Computed values

[a photovoltaic cell's simulation (drift-diffusion, with HSE06's gap and AMSET on r2SCAN's bands)] Ga4AlAs5 in R3m, #160: η_cell under solar irradiation = 19.6 %, FF (solar illumination) = 79 %, I_sc per watt of incident sunlight = 307 mA/W, open-circuit photovoltage under sunlight = 0.80 V